Sc5ZrRu4 (P4/mmm)
functional: r2SCAN
average interband ε₂ between 800 and 2500 nm: 30

Pb3MgBr8 (R-3m)
functional: r²SCAN+rVV10
distance to the convex hull: 48 meV per atom
cohesive energy (E_coh): 3.09 eV per atom
ρ: 5.31 g/cc
heat of formation with spin-orbit effects included: -1.100 eV per atom

ordered GaSe0.5S0.5 (Pm), two-dimensional crystal, 1-layer slab
functional: HSE06+BSE
Eb (lowest direct exciton): 0.650 eV

BaAl3Si (I4mm)
functional: PBEsol
Debye temperature (elastic): 361.0 K

B1 YSe
functional: r2SCAN
intrinsic resistivity at 300 K: 39.0 μΩ-cm

Hg3Al3Sb3SO2 (Cm)
functional: SevenNet-l3i5 (machine-learned potential)
volume: 27.3 Å³ per atom

MnTi2O5 (C2/c)
functional: r²SCAN+U
distance to the convex hull: 35 meV per atom
ρ: 4.34 g/cc

Cs4WF10 (I4)
functional: r²SCAN shifted to the HSE06 gap
optical absorption edge at 1 μm⁻¹ (direct transitions only): 3.91 eV
calculated E_onset − Eg: 0.06 eV
optical absorption edge at 10 μm⁻¹ (direct transitions only): 6.46 eV
absorption coefficient at 589 nm from direct transitions: 0.00 per μm
ideal solar cell efficiency for a 0.5 μm thick absorber with direct absorption only: 0.1 %

RbTlZrS3 (P21/m)
functional: r²SCAN+rVV10
distance to the convex hull: 0.0 meV per atom
cohesive energy (E_coh): 4.53 eV per atom
ρ: 4.98 g/cc
heat of formation with spin-orbit effects included: -1.439 eV per atom

KLi4NbO5 (P-1), Mg on Li's site, site 2i at 0.16 -0.0 0.38
functional: r²SCAN with HSE06 band edges
remark: further charges may be stable
(0/+) charge transition level above the VBM: 4.66 eV
(0/+) charge transition level below the CBM: 0.93 eV

Cs4Br3I (Cmmm)
functional: PBEsol
average high-frequency dielectric constant: 2.715
polarization-averaged long-wavelength refractive index: 1.648

Cu3ZnCr8Se16 (R3m), for T = 600 K
functional: r2SCAN
median mean free path of heat carriers: 44 nm
median speed of heat-carrying phonons: 2.3 km s⁻¹
thermal-conductivity-weighted median phonon lifetime: 15 ps